At the HSE03 level, Cs1 Cu2 F3 (Cmcm, no. 63) shows a calculated band gap of 2.28 eV. According to DFT (r2SCAN), Ga4 Ti5 (P63/mcm, no. 193) (remark: the magnetic order is undecided) has a net moment of 0.27 μB per atom. Experimentally, VB2 (P6/mmm) has a bulk modulus of 322 GPa. According to DFT (r2SCAN), vanadium diboride (P63/mmc, no. 194) has a bulk modulus of 275 GPa. At the DFT (r2SCAN) level, K1 O2 Y1 (P63/mmc, no. 194) shows a mean electron mass of 0.78 electron masses.